| Compound | Symmetry | Functional | Incompressibility [GPa] |
|---|---|---|---|
| IrPd2Al8 | C2/m, #12 | r2SCAN | 129 |
| CuMgScSe3 | Cmcm, #63 | r2SCAN | 61 |
| AgMgScF6 | P-31c, #163 | r2SCAN | 52 |
| CaIr(BO3)2 | R-3, #148 | r2SCAN | 141 |
| Zr2Ta3Ge4 | P21/c, #14 | r2SCAN | 174 |
| MnHf(AsO4)2 | I-4m2, #119 | r²SCAN+U | 166 |
| Ba3FeSbO7 | Cmcm, #63 | r²SCAN+U | 119 |
| AgAlSTe | Cc, #9 | HSE06 | 53 |
| AuInZrS3 | Cmcm | r2SCAN | 59 |
| Er4Sb3Te | Pmmm | r²SCAN+D4 | 69 |
| S2Cl2 | Fdd2, #43 | r²SCAN+rVV10 | 10 |
| LiNdO2 | P21/c | r²SCAN+rVV10 | 117 |
| In3SnSe4 | I4/mmm, #139 | r²SCAN+rVV10 | 59 |
| HfW4C5 | P63/mmc, #194 | r2SCAN | 367 |
| ZrCoAs2 | P4/nmm, #129 | r2SCAN | 138 |
| Ca4MnF10 | R-3m, #166 | r²SCAN+U | 94 |